DFT results

Compound; Space group; Method; Result
rhombohedral Mg4HfTa3N8; R-3m, rhombohedral; r²SCAN; "E_hull 84 meV/atom; cohesion energy 6.07 eV/atom; density of states at the Fermi energy 0.21 per eV per atom; γ_bare 8.2 mJ/(mol K²); crystal density 9.15 g/cm3; formation energy with SOC -1.355 eV/atom"
hexagonal TiCrAs; P-62m, hexagonal; PBEsol+DMFT; Sommerfeld parameter γ 5.028 mJ/(mol K²)
tetragonal Y2Pd5Zn2In; P4/mbm, tetragonal; r²SCAN; "E_hull 49 meV/atom; cohesion energy 4.16 eV/atom; density of states at the Fermi energy 0.45 per eV per atom; γ_bare 10.7 mJ/(mol K²); crystal density 8.95 g/cm3"
MgPt6Bi; P4/mmm; r²SCAN; "E_hull 43 meV/atom; cohesion energy 5.12 eV/atom; density of states at the Fermi energy 0.52 per eV per atom; γ_bare 9.76 mJ/(mol K²); crystal density 17.84 g/cm3; formation energy with SOC -0.287 eV/atom"